First-principles data

Hf3Ni2Si3Ge in Cm
functional: PET-OMat-S (machine-learned potential)
unit-cell volume (18 atoms): 276.5 Å³

Li3LaP2 (lithium lanthanum phosphide) in P-3m1, #164
functional: r2SCAN
unit-cell volume (Z = 1): 106.6 Å³
volume per atom: 17.77 Å³

PbGe2 (lead germanide) in Imm2, #44
functional: PBEsol
unit-cell volume: 341.3 Å³
number of atoms in the cell: 12
volume per atom: 28.44 Å³

ordered Sr0.75Ca0.25Hg2 in Cm, #8
functional: r2SCAN
unit-cell volume: 665.2 Å³
number of atoms in the cell: 24
volume per atom: 27.71 Å³

Ni8InSn8O3(BO3)15 in R3, #146
functional: r2SCAN+U
unit-cell volume (hexagonal axes, Z = 3): 2321 Å³
volume per atom: 9.670 Å³

L12 Pt3Ag in Pm-3m
functional: r2SCAN
unit-cell volume: 62.48 Å³
number of formula units Z: 1

KRuO3 in P63/mmc
functional: r2SCAN
unit-cell volume (20 atoms): 263.6 Å³
volume per atom: 13.18 Å³

layered LiTiO2
functional: MACE-MPA-0 (machine-learned potential)
unit-cell volume (hexagonal axes, Z = 3): 112.5 Å³

Cd3HgS3Te in R3m
functional: r2SCAN+rVV10
unit-cell volume (hexagonal axes): 656.3 Å³
number of atoms in the cell: 24

MnCl2 in Fd-3m
functional: r2SCAN+U+rVV10
unit-cell volume: 1115 Å³
number of atoms in the cell: 48

BiSb3PO4Cl in Cm, #8
functional: PBE
unit-cell volume (Z = 2): 367.8 Å³

RuAgRh2 in P3m1
functional: PBE
unit-cell volume: 59.49 Å³
number of formula units Z: 1

tetragonal CsAuI3
functional: HSE06
unit-cell volume: 892.6 Å³
number of formula units Z: 4
volume per atom: 44.63 Å³

Pt-Ni-Cu compound Pt2NiCu9 in Cmmm, #65
functional: r2SCAN
unit-cell volume: 289.8 Å³
number of atoms in the cell: 24

K2HgSnTe4 (potassium mercury tin telluride) in I-42m, #121
functional: r2SCAN+rVV10
unit-cell volume: 540.2 Å³
number of atoms in the cell: 16

Cr-Mn-Ir compound CrMn2Ir3 in Amm2, #38
functional: r2SCAN
remark: doubtful: a missing or small moment may come from starting with too little spin, or none
unit-cell volume: 150.7 Å³
number of atoms in the cell: 12

Tm2N (thulium nitride) in R-3m, #166
functional: r2SCAN
unit-cell volume (hexagonal axes): 174.1 Å³
number of formula units Z: 3

C8H12N4 in P-1, #2
functional: PET-OMAD-S+D3(BJ) (machine-learned potential)
unit-cell volume: 218.8 Å³
number of atoms in the cell: 24

MgCoN (magnesium cobalt nitride) in P42/mmc, #131
functional: r2SCAN
unit-cell volume (Z = 2): 72.96 Å³

PtNiGeSi in P4mm
functional: PET-OMat-S (machine-learned potential)
unit-cell volume: 56.47 Å³
number of atoms in the cell: 4

C6H8N4 in Pna21, #33
functional: r2SCAN+rVV10
unit-cell volume: 578.9 Å³
number of atoms in the cell: 72

HfZr2SiO8 in Pmm2
functional: SevenNet-l3i5 (machine-learned potential)
unit-cell volume (12 atoms): 131.4 Å³
volume per atom: 10.95 Å³

Nb3WO8 in P2/m
functional: PET-MAD-S 1.6 (machine-learned potential)
unit-cell volume: 138.9 Å³
number of atoms in the cell: 12

LiCu4Mg9BeAl5Te20 in I-4, #82
functional: r2SCAN+rVV10
unit-cell volume (Z = 2): 2376 Å³

C16H18N2O in P-1, #2
functional: r2SCAN+rVV10
unit-cell volume: 663.8 Å³
number of atoms in the cell: 74

AgBaLaTe3 (silver barium lanthanum telluride) in Cmcm, #63
functional: r2SCAN
unit-cell volume (24 atoms): 840.5 Å³
volume per atom: 35.02 Å³

Na2MgSnSe4 in I-4
functional: PET-OMAD-S (machine-learned potential)
unit-cell volume (16 atoms): 457.3 Å³
volume per atom: 28.58 Å³

GdOs2B2 in Fddd
functional: r2SCAN
unit-cell volume (40 atoms): 588.0 Å³
volume per atom: 14.70 Å³

PbCdSeTe in Pmm2, #25
functional: PET-OMat-S (machine-learned potential)
unit-cell volume (4 atoms): 153.8 Å³

TiS2 (titanium sulfide) in I41/amd, #141
functional: revTPSS
unit-cell volume (12 atoms): 233.0 Å³

SrZn2Au2Al2 in R-3m
functional: rev-vdW-DF2
unit-cell volume (hexagonal axes): 437.0 Å³
number of atoms in the cell: 21

Ti-Mo-Ru-Ag compound Ti2MoRu4Ag in P4/mmm, #123
functional: PET-MAD-S 1.6 (machine-learned potential)
unit-cell volume (Z = 1): 117.4 Å³